DFT results

According to r²SCAN, intermetallic Y₄HfZn₅ (P4/mmm) has a plasma frequency of 3.28 eV, a rms Fermi velocity of 3.27 ×10⁵ m/s, a resistivity times mean free path of 16.5 ×10⁻¹⁶ Ω m², a lowest plasma frequency of 2.17 eV, a highest plasma frequency of 3.71 eV and a resistivity times mean free path along best axis of 13.4 ×10⁻¹⁶ Ω m².
According to r²SCAN, D024 TiNi₃ (remark: metallic, and in good metals electrons carry most of the heat) has an electronic thermal conductivity by Wiedemann Franz at 300 K of 31 W/(m K), a bulk over shear modulus of 1.99, a longitudinal sound speed of 6.62 km/s, a transverse sound speed of 3.63 km/s, a mean sound speed of 4.05 km/s, a Debye temperature of 536 K and a minimum lattice thermal conductivity of 1.5 W/(m K).
According to r2SCAN+rVV10, Rb3U2PuS6 (C2/m) has an electrons per atom (filled shells, Rb 4p) of 6.0, a band centre from the Fermi level (filled shells, Rb 4p) of -12.46 eV, an electrons per atom (filled shells, U 6d) of 2.0, an electrons per atom (filled shells, U 5f) of 3.1, a band centre from the Fermi level (filled shells, U 5f) of -0.66 eV and an electrons per atom (filled shells, Pu 6d) of 2.0.
At the r2SCAN+U level, Sr₃Fe₂TeO₉ (P3̄c1) shows an energy above hull of 0.0 meV/atom, a density of 5.78 g/cm³ and a formation energy with spin-orbit coupling of -2.350 eV/atom.
According to r²SCAN, a neutral Ag vacancy in TbAgAs2 (Pnma) (Ag-rich) has a unrelaxed formation energy of 0.80 eV and a change of net moment without 4f moments of 0.0 μB.
At the r2SCAN with the coupling to phonons level, Sc₆As₅Se (C2/m) shows a Sommerfeld coefficient γ in r2SCAN of 5.99 mJ/(mol K²).
At the a dielectric-dependent hybrid + spin-orbit coupling level, the LaScO₃–AgNb₀.₅Ta₀.₅O₃ heterointerface, pseudomorphic on PbTiO₃(001) (remark: this method failed a lab check: barrier for electrons) shows an electron barrier from the first layer into the second of -2.816 eV.
According to r2SCAN+U, Mn13Cr3O32 (C2/m) has an electrons per atom (filled shells, Mn 3d) of 4.8, a band centre from the valence band top (filled shells, Mn 3d) of -4.16 eV, an electrons per atom (filled shells, Cr 3d) of 3.9, a band centre from the valence band top (filled shells, Cr 3d) of -2.96 eV, an electrons per atom (filled shells, O 2p) of 4.8 and a band centre from the valence band top (filled shells, O 2p) of -3.14 eV.
According to r²SCAN, the (101̄) surface plane of double perovskite Sr₂CaIrO₆ (top layer O, then O and O) has a moment within spheres of topmost atoms (Ir) of 1.00 μB.
At the HSE06 level, Ba₂CrVSO₅ (I4mm) (lattice fixed to that of Ba₂CrNbSO₅) shows a largest spin moment on one atom of 2.771 μB.
According to r2SCAN+U, U3O6S2 (Amm2) has a formation energy of -2.82 eV per atom.
At the r2SCAN+rVV10 shifted to the HSE06 gap level, Tl2BaUCl8 (Pmmm) shows a refractive index at 589 nm (along a) of 1.90, a refractive index at 589 nm (along b) of 1.93 and a refractive index at 589 nm (along c) of 1.92.
According to rVV10, SnTeS₄ (C2/m) has a volume of 24.4 Å³ per atom.
According to r²SCAN, ZrGe₂O₆ (P3̄1m) has an electrons per atom (filled shells, Zr 4d) of 1.6, a band centre from the valence band top (filled shells, Zr 4d) of -3.22 eV, an electrons per atom (filled shells, Ge 4s) of 0.6, a band centre from the valence band top (filled shells, Ge 4s) of -7.35 eV, an electrons per atom (filled shells, Ge 4p) of 0.9 and a band centre from the valence band top (filled shells, Ge 4p) of -4.38 eV.
According to r²SCAN, Ni₂ZrSi (nickel zirconium silicide) (P6₃/mmc) has a net magnetic moment of 0.06 μB per atom.
At the r2SCAN and r2SCAN+rVV10 level, BiAlS₃ (bismuth aluminum sulfide) (P2₁/c) shows an electronic permittivity of 7.39, an ionic permittivity of 13.7, a refractive index of 2.72, a birefringence of 0.283, a reflectance below the gap of 0.214 and an electronic polarisability of 19.2 Å³ per formula unit.
According to GGA-PBEsol, Mo substituting for Mn in La2MnIr3P4 (P-4m2) (1 in 4) has a density of states within about 0.4 eV of the Fermi level of 0.494 states/eV per atom, a spin polarisation near the Fermi level of -1.33 %, a net spin moment of the cell of 1.473 μB and a largest spin moment on one atom of 2.263 μB.
According to r²SCAN, ScMn₂B₂ (scandium manganese boride) (I4/mmm) has a mean Bader charge (Sc) of 1.63 e, a mean Bader charge (Mn) of 0.29 e and a mean Bader charge (B) of -1.10 e.
According to r2SCAN+rVV10, Rb₂SrPaTe₄ (rubidium strontium protactinium telluride) (P2/m) has a sizes of spin moments (with spin-orbit coupling, Pa) of 0.97 μB.
According to r2SCAN+rVV10 with HSE06 band edges, F-43m TiPtGe(110) on Im-3 IrP3(110) has a valence offset (film less substrate) of -0.668 eV and a conduction offset (film less substrate) of 0.141 eV.
According to PET-MAD-S 1.6 (machine-learned potential), InGa₂Al₄N₇ (indium gallium aluminum nitride) (R3m) has a bulk modulus of 186 GPa.
At the r²SCAN level, KNa₂YSi₆O₁₅ (Imma) (at a temperature of 600 K) shows a lattice thermal conductivity of 1.2 W/(m K), an isotopically pure lattice thermal conductivity of 1.2 W/(m K), a lattice thermal conductivity in 100 nm grains of 1.1 W/(m K), a lattice thermal diffusivity of 0.44 mm²/s and an isochoric heat capacity of 2.64 MJ/(m³ K).
According to r2SCAN+U+rVV10, LaVF7 (P-1) (remark: the magnetic order is undecided) has a largest atomic moment of 0.76 μB, a magnetisation of 0.11 T and a lead of parallel spins over the best other order of 0.0 meV per magnetic atom.
According to r²SCAN, BaLaF₅ (barium lanthanum fluoride) (C2/c) has a formation energy of -4.35 eV per atom.
At the r2SCAN+U level, NiRhBO₅ (P1̄) shows a field gradient Vzz (Ni) of 9.56 ×10²¹ V/m², a field gradient's asymmetry (Ni) of 0.53, a quadrupole coupling size (Ni) of 37.4 MHz, a highest NQR line (Ni) of 19.6 MHz, a field gradient Vzz (B) of -0.19 ×10²¹ V/m² and a field gradient's asymmetry (B) of 0.69.
According to r²SCAN, La₂U₂S₉ (lanthanum uranium sulfide) (Pmma) has an energy above hull of 50 meV/atom, a cohesive energy of 5.30 eV/atom, a density of 6.19 g/cm³ and a formation energy with spin-orbit coupling of -1.814 eV/atom.
At the r2SCAN+rVV10 shifted to the HSE06 gap level, CsTl₂BrF₂ (P2₁/m) shows a refractive index at 589 nm (at 10° from c) of 1.96, a refractive index at 589 nm (along b) of 1.97 and a refractive index at 589 nm (at 25° from a) of 2.05.
According to r2SCAN+rVV10, C12H12Cl6Cu2Zr (P21/m) has an electrons per atom (filled shells, Zr 4d) of 2.4, an electrons per atom (filled shells, Cu 3d) of 9.7, a band centre from the valence band top (filled shells, Cu 3d) of -0.89 eV, an electrons per atom (filled shells, C 2p) of 3.1, an electrons per atom (filled shells, H 1s) of 0.7 and a band centre from the valence band top (filled shells, H 1s) of -5.90 eV.
According to r2SCAN+rVV10, neodymium antimonide (P4/mmm) has an interband ε2 (0.5 eV) of 38, an interband ε2 (0.75 eV) of 26, an interband ε2 (1 eV) of 22, an interband ε2 (1.25 eV) of 24, an interband ε2 (1.5 eV) of 16 and an interband ε2 (2 eV) of 16.
At the r²SCAN level, La(SH)2Br (P21/m) shows a calculated band gap of 2.98 eV.
At the r²SCAN level, Zr2Mo (Fd-3m) shows a plasma frequency of 2.11 eV, a rms Fermi velocity of 1.97 ×10⁵ m/s and a resistivity times mean free path of 24.1 ×10⁻¹⁶ Ω m².
At the r²SCAN level, the (214) surface plane of Magnéli phase tetravanadium heptoxide shows a surface energy of 1.18 J/m².